Computed values

Calculations on Sc6SiSe5 in C2/m with r2SCAN, harmonic yield a frequency of the lowest-lying optic mode at the Brillouin-zone centre (r²SCAN, imaginary taken as negative) of 104 cm^-1, a r2SCAN wavenumber of the highest optical mode at Γ excluding the non-analytical term of 385 cm^-1, a lowest cell-doubling phonon frequency (r2SCAN, negative if imaginary) of 74 cm^-1, a r²SCAN minimum phonon frequency (negative if imaginary, otherwise set to 0) of 0 cm^-1, a highest frequency in the r²SCAN phonon dispersion of 385 cm^-1 and a mean vibrational frequency from the r²SCAN functional of 182 cm^-1.